Crystal; Symmetry; Method; Result
Ca2ScTaN4; P2/m; r²SCAN; cohesive energy including spin-orbit coupling 5.98 eV atom⁻¹
MnFeCoSb; F-43m, no. 216; r²SCAN; "imaginary dielectric function ε2 (interband only) at 3 eV 27; imaginary dielectric function ε2 (interband only) at 5 eV 6.1"